Calculations on Zr2ReIn (space group P4/mmm) with r2SCAN meta-GGA yield a bulk modulus B of 137 GPa. Calculations on K2CaCdBi2 (space group Ibam) with r²SCAN shifted to the HSE06 gap with spin–orbit coupling yield a refractive index na at 589 nm of 3.22, an index of refraction for b-polarized light (589 nm) of 3.19 and a refractive index n in the crystallographic c direction at λ = 589 nm of 3.16. Calculations on Pd5In (space group P4/mmm) with HSE06 hybrid DFT (remark: without LO-TO splitting) yield a maximum zone-center phonon frequency (no LO-TO splitting) of 187 1/cm. With DFT (PBEsol), we obtain for TiSi3C4 (space group Pmm2) (+1% isotropic strain within the (001) plane) a computed minimum vertical band gap of 1.483 eV. Calculations on Ba2Mg6PdZn (space group Fm-3m) with r2SCAN meta-GGA yield a L* value of 78, a colour parameter a* of 1, a yellowness (b*) of -3 and a metric chroma C*ab of 4. With r²SCAN with spin–orbit coupling, we obtain for Rb2Zn5As4 (space group Cmcm) a r²SCAN bandgap including SOC of 0.49 eV. With r²SCAN+U, we obtain for cobalt(II) arsenate (space group Cmce) a bulk modulus B of 139 GPa. With Stillinger-Weber (force field), we obtain for Cd3Hg5Se4Te4 (space group R3m) a cell volume per atom of 30.8 Å³ per atom. With r2SCAN meta-GGA, we obtain for Ag2CuS2 (space group Immm) an ε″ (interband, 3 eV) of 4.1 and an ε″ (interband, 5 eV) of 6.5. Calculations on electrons as charge carriers in GaSi3C3N (space group Pm) with r²SCAN with spin–orbit coupling yield a peak thermoelectric power factor per relaxation time at 300 K for a thermopower magnitude of 100 μV/K or more of 5.3 ×10¹⁰ W/(m K² s) and a peak thermoelectric power factor per relaxation time at 600 K for a thermopower magnitude of 100 μV/K or more of 14 ×10¹⁰ W/(m K² s). With r2SCAN meta-GGA, we obtain for the (011) surface of MnFe3Ga (space group P21/m) a surface formation energy of 1.96 J m-2. With HSE06 hybrid DFT, we obtain for Cs2Pu2O7 (space group C2/m) a computed min. direct gap of 2.33 eV. With HSE06 hybrid DFT, we obtain for Hf2N2Se (space group Immm) a computed minimum vertical band gap of 2.901 eV, a median optical transition energy E_med of 6.466 eV and a total-energy difference E − E_P63/mmc of 34.08 meV atom⁻¹. Calculations on chromium difluoride (space group P2_1/c) with r²SCAN+U yield a Js of 1.19 T. Calculations on Cs2Li4BiSb (space group Pmm2) with PBEsol+D3(BJ)+SOC yield a bulk modulus B of 19 GPa. With WC, we obtain for Ba3OSe2 (space group P-3m1) a computed minimum vertical band gap of 1.945 eV. With r²SCAN+U, we obtain for MgFeScO4 (space group Imma) an rms displacement u_rms of Sc along [100] at T = 298 K of 0.069 Å, a Sc rms displacement from equilibrium along b, ⟨u_b²⟩^(1/2), at 298 K of 0.057 Å, an rms displacement of Sc along c at 298 K of 0.065 Å, an rms displacement u_rms of O along [100] at T = 298 K of 0.070 Å, an O rms displacement from equilibrium along b, ⟨u_b²⟩^(1/2), at 298 K of 0.070 Å and an rms displacement of O along c at 298 K of 0.071 Å. Calculations on Ge2Se (space group Cmcm) with r²SCAN+D4 yield a bulk modulus B of 35 GPa. With r2SCAN meta-GGA, we obtain for Rb3Cl2Br (space group P-3m1) a lowest Γ-point phonon frequency excluding acoustic modes (imaginary reported as negative) of 51.89 1/cm. Calculations on In3NAs2 (space group P3m1) (-1% isotropic strain within the (10-10) plane) with r2SCAN meta-GGA yield a lowest Γ-point phonon frequency excluding acoustic modes (imaginary reported as negative) of 34.97 1/cm. With r2SCAN meta-GGA, we obtain for Sc5Mg2Co2Pd (space group P4/mbm) a minimum scandium–cobalt bond distance d_min of 2.52 Å, a minimum scandium–palladium bond distance d_min of 2.86 Å and a minimum magnesium–cobalt bond distance d_min of 2.97 Å. With r2SCAN meta-GGA, we obtain for TiTaWRh (space group F-43m) a L* value of 85, a colour parameter a* of -5, a yellowness (b*) of 2 and a metric chroma C*ab of 6. Calculations on BaMnO2Se (space group Cmcm) with r2SCAN meta-GGA yield a cell volume per atom of 20.7 Å³ per atom. With r2SCAN meta-GGA, we obtain for ScFeNiP2 (space group I-4m2) a R at λ = 450 nm of 45 %, a R at λ = 550 nm of 44 %, a R at λ = 633 nm of 48 % and a R at λ = 650 nm of 49 %. Calculations on Ba4In3 (space group R-3) with r2SCAN meta-GGA yield a ΔEf of -0.45 eV/atom. With HSE06 hybrid DFT, we obtain for Mo6ReIr (space group Pm-3) a computed electronic band gap of 0.00 eV. Calculations on mercury(I) iodide (space group Pm-3m) (at a pressure of 0.5 GPa) with RPA@r²SCAN yield a relative enthalpy ΔH vs. the I4/mmm polymorph of 293.9 meV atom⁻¹. Calculations on hexagonal Mn5Si3 (space group P6_3/mcm) with r2SCAN meta-GGA yield an rms displacement of Mn along c at 298 K of 0.074 Å, a u_rms,⊥c(Mn, 298 K) of 0.068 Å, an rms displacement of Si along c at 298 K of 0.081 Å and a u_rms,⊥c(Si, 298 K) of 0.063 Å. With r2SCAN meta-GGA, we obtain for YMg2AgAu4 (space group R-3m) a η of the EFG at Ag of 0.00. Calculations on LaRhTe (space group F-43m) with r²SCAN+rVV10 yield an average Bader volume of La of 21.9 Å^3, an average Bader volume of Rh of 21.5 Å^3 and an average Bader volume of Te of 32.1 Å^3. With r2SCAN meta-GGA, we obtain for Ba2ZrGeO6 (space group Fm-3m) a minimum germanium–oxygen bond distance d_min of 1.94 Å, a minimum zirconium–oxygen bond distance d_min of 2.11 Å and a minimum barium–oxygen bond distance d_min of 2.86 Å. With optB86b-vdW, we obtain for Heusler Co2MnSn a spin contribution to the Co magnetic moment of 0.99 μB and a spin contribution to the Mn magnetic moment of 3.13 μB. Experimentally, Co2MnSn (Fm-3m) has an ordered moment of 0.75 μB (L2_1, for Co) and an ordered moment of 3.6 μB (L2_1, for Mn).